DFT results

Calculations on orthorhombic copper cobalt lead selenide Cu2CoPbSe4 (No. 42) with optB88-vdW (remark: another spin order may be lower) yield a magnetic moment of 1.85 μB per formula unit.